ZrSiC<sub>2</sub> (space group R3m) was studied in DFT (LDA), where its conventional cell volume (hexagonal axes) equals 153.8 Å³ and its number of atoms in the cell equals 12.